Computed values

## Ca2HgZn2 (I4/mmm)
r²SCAN results
mass density: 5.47 g/cm³
decomposition energy ΔEd (compound minus competing phases): 210 meV atom⁻¹
crystal binding energy relative to isolated atoms: 1.74 eV per atom
DOS at the Fermi level: 0.59 per eV per atom

## CsMn4As3 (P4/mmm)
r²SCAN results
largest atomic magnetic moment: 3.99 Bohr magnetons
saturation magnetization: 0.00 T
E(lowest non-FM order) − E(FM): -387 meV per magnetic atom

## ZrW3N4 (Pm-3m)
PW91 results
softest optical mode frequency at q = 0 (negative if unstable): -341.8 cm^-1

## CaFe2O4-type BaLa2O4, element: Ba
r2SCAN, harmonic results
lowest zone-centre optical mode frequency calculated with r2SCAN (negative if imaginary): 44 cm^-1
maximum Γ-point phonon frequency ω_max (r²SCAN, no non-analytic term correction): 538 cm^-1
lowest cell-doubling phonon frequency (r2SCAN, negative if imaginary): 31 cm^-1
wavenumber of the largest imaginary mode at the r²SCAN level (written as negative, 0 if absent): 0 cm^-1
highest phonon frequency calculated with r2SCAN: 549 cm^-1
mean vibrational frequency from the r²SCAN functional: 223 cm^-1